Calculated properties

- Li4Sr4Sb3As (Pmn21): r2SCAN+rVV10 unit-cell volume (24 atoms) 627.4 Å³, volume per atom 26.14 Å³
- Zn4B6O13 (I-43m): r²SCAN unit cell volume (46 atoms) 415.4 Å³, volume per atom 9.030 Å³
- GeTaN3 (#148): r²SCAN unit-cell volume (hexagonal axes) 319.2 Å³, number of atoms in the cell 30, volume per atom 10.64 Å³
- TiNbC2 (#123): PET-OMat-S (machine-learned potential) cell volume V 43.43 Å³, number of formula units Z 1, volume per atom 10.86 Å³
- Co2NiIn3 (#123): PET-OMat-S (machine-learned potential) unit cell volume 92.44 Å³, number of formula units Z 1, volume per atom 15.41 Å³
- RbTaSBr4 (#5): HSE06+D3 (remark: doubtful: it relaxed to a cell whose proportions differ from the given one's by over 8%) unit cell volume (14 atoms) 471.9 Å³
- LaAu5 (#216): r²SCAN volume of the conventional unit cell 489.6 Å³, number of atoms in the cell 24
- Rb2CrO3 (#15): r2SCAN+U conventional cell volume 408.0 Å³, number of formula units Z 4
- beta-Y2NCl3: r2SCAN+D3(BJ)-ATM unit-cell volume 536.1 Å³, number of formula units Z 4
- Zr2OsPtSb2 (#31): r2SCAN+D3 unit-cell volume (Z = 2) 254.0 Å³
- ordered Mo0.5W0.5Co2Ni (#65): rev-vdW-DF2 volume of the unit cell (16 atoms) 183.5 Å³
- KLuMgTe3 (#63): r2SCAN+rVV10 cell volume V (24 atoms) 791.8 Å³